DFT results

## Mn2Pt5Ge (space group Pbam)
r2SCAN+rVV10 results
mass per unit volume: 16.23 g/cc
signed distance to the hull of all other phases (positive above): -13 meV/atom
E_coh: 5.75 eV atom⁻¹
total density of states (TDOS) at E_F: 0.15 per eV per atom

## amorphous Al35Ti7Te58 oxide
r2SCAN+rVV10 results
remark: a learned potential made the glass
dens.: 4.74 g/cc

## rock salt SrSe
DFT (PBEsol) results
mass per unit volume: 4.635 g/cc
average nearest-neighbor distance: 3.102 Å
unit-cell edge length a: 6.204 Å
average distance from the Sr site to its 6 nearest neighbors: 3.102 Å
observed: density = 4.54 g/cm³, a = 6.24 Å (NaCl type)

## PrCoSi (space group P4/nmm)
r2SCAN meta-GGA results
mass per unit volume: 6.47 g/cc
signed distance to the hull of all other phases (positive above): -62 meV/atom
total density of states (TDOS) at E_F: 0.31 per eV per atom